Simulation summary

Ag3Au4Zn2 (C2/m)
functional: DFT-r2SCAN
plasma frequency: 7.65 eV
square root of the mean-square Fermi velocity: 12.5 ×10⁵ m/s
ρλ: 10.9 ×10⁻¹⁶ Ω m²
lowest Drude plasma frequency: 7.02 eV
plasma frequency along the direction where it is highest: 8.22 eV
resistivity × MFP along the best axis: 9.40 ×10⁻¹⁶ Ω m²

Y5GaTe4 (I4/m)
functional: r2SCAN+rVV10
plasma frequency: 3.52 eV
square root of the mean-square Fermi velocity: 6.27 ×10⁵ m/s
ρλ: 25.3 ×10⁻¹⁶ Ω m²
lowest Drude plasma frequency: 3.33 eV
plasma frequency along the direction where it is highest: 3.86 eV
resistivity × MFP along the best axis: 21.1 ×10⁻¹⁶ Ω m²

Ba5Pd2Zn5 (C2/m)
functional: DFT-r2SCAN
plasma frequency: 2.84 eV
square root of the mean-square Fermi velocity: 3.85 ×10⁵ m/s
ρλ: 25.5 ×10⁻¹⁶ Ω m²
lowest Drude plasma frequency: 2.61 eV
plasma frequency along the direction where it is highest: 2.99 eV
resistivity × MFP along the best axis: 21.9 ×10⁻¹⁶ Ω m²

Ti8Al2C3N3 (P-3m1)
functional: DFT-r2SCAN
plasma frequency: 2.17 eV
square root of the mean-square Fermi velocity: 2.26 ×10⁵ m/s
ρλ: 26.8 ×10⁻¹⁶ Ω m²
lowest Drude plasma frequency: 1.68 eV
plasma frequency along the direction where it is highest: 2.38 eV
resistivity × MFP along the best axis: 23.0 ×10⁻¹⁶ Ω m²

CaAgSi2 (Cmcm)
functional: DFT-r2SCAN
plasma frequency: 4.14 eV
square root of the mean-square Fermi velocity: 7.52 ×10⁵ m/s
ρλ: 22.8 ×10⁻¹⁶ Ω m²
lowest Drude plasma frequency: 3.13 eV
plasma frequency along the direction where it is highest: 4.65 eV
resistivity × MFP along the best axis: 19.2 ×10⁻¹⁶ Ω m²

Sr2Ag4ZnSn3 (P-4m2)
functional: DFT-r2SCAN
plasma frequency: 4.75 eV
square root of the mean-square Fermi velocity: 6.89 ×10⁵ m/s
ρλ: 16.4 ×10⁻¹⁶ Ω m²
lowest Drude plasma frequency: 4.11 eV
plasma frequency along the direction where it is highest: 5.04 eV
resistivity × MFP along the best axis: 14.2 ×10⁻¹⁶ Ω m²

MnFePtAl (F-43m)
functional: DFT-r2SCAN
plasma frequency: 3.43 eV
square root of the mean-square Fermi velocity: 4.05 ×10⁵ m/s
ρλ: 19.3 ×10⁻¹⁶ Ω m²
degree of spin polarization of the current: 47 %

Y4C2TeSe (P-6m2)
functional: DFT-r2SCAN
plasma frequency: 1.30 eV
square root of the mean-square Fermi velocity: 3.63 ×10⁵ m/s
ρλ: 113 ×10⁻¹⁶ Ω m²
lowest Drude plasma frequency: 0.69 eV
plasma frequency along the direction where it is highest: 1.51 eV
resistivity × MFP along the best axis: 86.9 ×10⁻¹⁶ Ω m²

Mg5Pt6Cu (Immm)
functional: DFT-r2SCAN
plasma frequency: 6.23 eV
square root of the mean-square Fermi velocity: 9.18 ×10⁵ m/s
ρλ: 12.2 ×10⁻¹⁶ Ω m²
lowest Drude plasma frequency: 5.85 eV
plasma frequency along the direction where it is highest: 6.78 eV
resistivity × MFP along the best axis: 10.7 ×10⁻¹⁶ Ω m²

Hf2AuIn (P4/mmm)
functional: DFT-r2SCAN
plasma frequency: 4.79 eV
square root of the mean-square Fermi velocity: 5.23 ×10⁵ m/s
ρλ: 11.9 ×10⁻¹⁶ Ω m²
lowest Drude plasma frequency: 4.13 eV
plasma frequency along the direction where it is highest: 5.08 eV
resistivity × MFP along the best axis: 10.1 ×10⁻¹⁶ Ω m²

MnCo5 (P4/mmm)
functional: DFT-r2SCAN
plasma frequency: 6.14 eV
square root of the mean-square Fermi velocity: 4.14 ×10⁵ m/s
ρλ: 7.69 ×10⁻¹⁶ Ω m²
lowest Drude plasma frequency: 6.11 eV
plasma frequency along the direction where it is highest: 6.20 eV
resistivity × MFP along the best axis: 6.93 ×10⁻¹⁶ Ω m²

Ta3VRu (C2/m)
functional: DFT-r2SCAN
plasma frequency: 4.69 eV
square root of the mean-square Fermi velocity: 4.84 ×10⁵ m/s
ρλ: 11.7 ×10⁻¹⁶ Ω m²
lowest Drude plasma frequency: 3.83 eV
plasma frequency along the direction where it is highest: 5.72 eV
resistivity × MFP along the best axis: 7.52 ×10⁻¹⁶ Ω m²